Computed values

When K₂AgI₃ [Pnma] is calculated with r2SCAN+rVV10, the shear modulus is 7.1 GPa, the E-modulus is 18.7 GPa, the Poisson ratio (ν) is 0.31, the crystallographic density Dx is 4.14 g/cm³, the B is 16.1 GPa and the AU is 0.35.
When Ba₂RhGa₃ [P6₃/mmc] is calculated with DFT (r2SCAN), the shear modulus is 24.0 GPa, the E-modulus is 60.7 GPa, the Poisson ratio (ν) is 0.26, the crystallographic density Dx is 6.62 g/cm³, the B is 37.9 GPa and the AU is 1.1.
We ran DFT (r2SCAN) on Sr₄NiZn₃ [Pmm2] and found that its shear modulus is 12 GPa and its E-modulus is 31 GPa.
We ran DFT (r2SCAN) on Li₂BaMg₂Ge₂ [R3̄m] and found that its shear modulus is 33.2 GPa, its E-modulus is 78.3 GPa, its Poisson ratio (ν) is 0.18, its crystallographic density Dx is 3.59 g/cm³, its B is 40.5 GPa and its AU is 0.33.
When CH₆F₆N₃P [R3̄m] is calculated with r2SCAN+rVV10, the shear modulus is 9.1 GPa, the E-modulus is 24.1 GPa, the Poisson ratio (ν) is 0.32, the crystallographic density Dx is 2.26 g/cm³, the B is 19.4 GPa and the AU is 4.9.
When La₄Ir₂F [Fd3̄m] is calculated with DFT (r2SCAN), the shear modulus is 20.0 GPa, the E-modulus is 53.3 GPa, the Poisson ratio (ν) is 0.33, the crystallographic density Dx is 7.87 g/cm³, the B is 53.2 GPa and the AU is 0.03.
When CaScSn₂ [Amm2] is calculated with DFT (r2SCAN), the shear modulus is 29.7 GPa, the E-modulus is 75.7 GPa, the Poisson ratio (ν) is 0.27, the crystallographic density Dx is 5.02 g/cm³, the B is 55.7 GPa and the AU is 1.1.
We ran r2SCAN+rVV10 on C₆H₂₀Br₂N₂O₂ [P1̄] and found that its shear modulus is 7.5 GPa, its E-modulus is 19.6 GPa, its Poisson ratio (ν) is 0.30, its crystallographic density Dx is 1.84 g/cm³, its B is 16.3 GPa and its AU is 0.82.
We ran r2SCAN+rVV10 on Li₂SrBr₄ [C2/m] and found that its shear modulus is 5 GPa and its E-modulus is 14 GPa.
We ran DFT (r2SCAN) on MgCrN2 [P63/mmc] and found that its shear modulus is 196 GPa, its E-modulus is 448 GPa, its Poisson ratio (ν) is 0.15, its crystallographic density Dx is 5.00 g/cm³, its B is 210 GPa and its AU is 0.06.
When ScHf₃Mn₈ [Cm] is calculated with DFT (r2SCAN), the shear modulus is 80.5 GPa, the E-modulus is 180 GPa, the Poisson ratio (ν) is 0.12, the crystallographic density Dx is 8.78 g/cm³, the B is 78.1 GPa and the AU is 0.09.
We ran r2SCAN+rVV10 on Bi₁₅Po₂O₁₆Cl₁₅ [P4mm] and found that its shear modulus is 30 GPa and its E-modulus is 76 GPa.